DFT results

According to r2SCAN+rVV10, the (11-20) surface plane of ordered Cd0.5Zn0.5Se in P3m1, no. 156 (outermost layer CdZnSe2, subsurface CdZnSe2) has a mean tensile surface stress (τ11 + τ22)/2 of 0.5 N/m.
At the r²SCAN level, the (0001) surface plane of AgCu3O2 in R-3m, no. 166 (outermost layer O, subsurface AgCu3) shows a mean tensile surface stress (τ11 + τ22)/2 of 1.3 N/m.